Computed values

| compound | symmetry | theory | remark | ΔE_mix vs. I-43m Sr4In6O12Te and I-43m Cd4In6O12Te [meV/atom] |
|---|---|---|---|---|
| Cd2In6O12Sr2Te | Fmm2 | SevenNet-0 (machine-learned potential) | doubtful: the cell and its end members may not have kept one structure | -1.660 |